Simulation summary

r²SCAN+rVV10 predicts that ZnSiAs2(110)/AlGaAs2(112) [zincblende (110)], fit 3 (remark: not checked against measurements) has a valence band offset Ev(film) − Ev(substrate) of 0.15 eV and a conduction band offset Ec(film) − Ec(substrate) of 0.10 eV.
r²SCAN+SOC gives holes in ZrRhBi (F-43m) (remark: The undoped crystal's own electrons and holes change the coefficient by 10 μV/K or more up to 10¹⁸ per cm³ at 900 K, and the second set's often at heavier doping and lower temperature too. Those values hang on the gap, and on giving electrons and holes the same relaxation time. HSE06 gives these bands a gap of 1.25 eV) a peak thermoelectric power factor per relaxation time at 300 K of 7.9 ×10¹⁰ W/(m K² s), a peak thermoelectric power factor per relaxation time at 600 K of 29 ×10¹⁰ W/(m K² s) and a peak thermoelectric power factor per relaxation time at 900 K of 61 ×10¹⁰ W/(m K² s).